DFT results

Task: estimate the HSE result for Y3Ga3In2N8 [P2/m].
Answer: unit-cell volume 200.2 Å³ and number of atoms in the cell 16